According to PBEsol, monoclinic GeTiO4 in Cc, no. 9 ((100) plane strained biaxially by -1%) has a lowest optical phonon at the zone centre (negative if imaginary) of 16.26 cm⁻¹.

According to PBEsol, cubic CaZrF6 ((001) plane strained biaxially by +0.8%) has a lowest optical phonon at the zone centre (negative if imaginary) of 42.78 cm⁻¹, a mean electronic relative permittivity of 1.978, a long-wavelength refractive index (mean over directions) of 1.406 and a birefringence (extraordinary less ordinary index) of 0.000.